First-principles data

Eu2(SO4)F2 (space group C2, #5) was studied in r²SCAN+U, with Eu²⁺ and U = 5 eV, where its position of the lowest empty 4f level by r2SCAN+U equals 13.1 eV and its position of the highest filled 4f level by r2SCAN+U equals 2.4 eV.
Eu3AsBr3 (space group Pm-3m, #221) was studied in r²SCAN+U, with Eu²⁺ and U = 5 eV, where its position of the lowest empty 4f level by r2SCAN+U equals 8.8 eV and its position of the highest filled 4f level by r2SCAN+U equals -1.6 eV.